Simulation summary

Calculations on a Na interstitial in tetragonal HfSiO4 (I41/amd) with r2SCAN with HSE06 band edges yield a zero-phonon line for hole capture in charge state 0 of 6.32 eV, a lattice relaxation energy for hole capture by the 0 charge state of 0.52 eV, an average vibrational quantum for hole capture by a center of charge 0 of 95 meV, a lower bound on the electron–phonon coupling strength (Huang–Rhys S) for hole capture at defect charge 0 of 5.5, a crossing-point barrier for nonradiative multiphonon hole capture by the center in charge state 0 of 16.03 eV and a free-to-bound emission peak (radiative hole capture, initial q = 0) of 5.80 eV.

Calculations on Mo on the In site in monoclinic bismuth indium molybdenum oxide (Bi3InMo2O12) (C2/c) with r2SCAN with HSE06 band edges yield a zero-phonon line for hole capture in charge state +2 of 2.40 eV, a lattice relaxation energy for hole capture by the +2 charge state of 1.11 eV, an average vibrational quantum for hole capture by a center of charge +2 of 58 meV, a crossing-point barrier for nonradiative multiphonon hole capture by the center in charge state +2 of 0.37 eV, a free-to-bound emission peak (radiative hole capture, initial q = +2) of 1.29 eV and an emission FWHM at 300 K for hole capture in charge state +2 of 0.67 eV.